First-principles data

compound  space group  case  theory  remark  surface energy σ [J m-2]
TiTcSi  Pnma  (101) surface  r²SCAN  -  2.32
In3AlN4  I-42m  (112) surface  r2SCAN+rVV10  may be polar  2.57
(116) tetragonal TiCo4Al3 surface  I4/mmm, tetragonal  -  r²SCAN  -  2.65
(0001) rhombohedral Ba2NiTe3O12 surface  R-3m, rhombohedral  -  r2SCAN+U  -  0.91
(110) monoclinic Ti2GeO6 surface  C2/c, monoclinic  7.7 Å thin film  HSEsol  doubtful: it includes the strain energy of another functional's geometry  0.27
(01-12) trigonal Mg2Pd3Sb surface  P-3m1, trigonal  -  r²SCAN  -  0.94
orthorhombic Nb2O5 (diniobium pentoxide)  Pmmn, orthorhombic  (110) surface plane  r²SCAN  -  0.74
(001) orthorhombic Pd2GaTe surface  Pmmn, orthorhombic  -  r²SCAN  -  0.42
(100) orthorhombic HgCdTe2 surface  Pnma, orthorhombic  -  r2SCAN+rVV10  -  0.20
Lu3Al5O12  Ia-3d  (100) surface  r²SCAN  -  2.00
(100) orthorhombic Sc6HfZr2 surface  Amm2, orthorhombic  -  GGA-PBEsol  -  1.50
(11-20) rhombohedral K3Li4Lu7SnO16 surface  R3m, rhombohedral  -  r²SCAN  -  1.07
NbMo4  Fmmm  (010) surface, 4.5 Å film  DFT-LDA  doubtful: it includes the strain energy of another functional's geometry  3.07
ZnGaAlS4  I-4  (103) surface  r²SCAN  -  0.71
(211) tetragonal Si2BSb surface  I-42d, tetragonal  -  r²SCAN  -  1.18
La2SnS5  Pbam  (010) surface  r2SCAN+rVV10  -  0.63